r2SCAN meta-GGA gives the (0001) surface of Pd2In2Ga [P-3m1] (remark: on (0001), S next to In, H to Pd) a ΔE‡_diss(H2S*, r²SCAN) of 0.23 eV, a TS energy for H2S bond scission calculated with the r2SCAN meta-GGA of -0.005 eV and an energy of dissociatively adsorbed H2S with adjacent fragments, using the r²SCAN functional of -0.72 eV.